Computed values

BaSiCl4F2 [#139] by LDA (remark: doubtful: the cell and its end members may not have kept one structure) → E_mix (ref. BaSiF6 and BaSiCl6, both Fm-3m) -10.16 meV/atom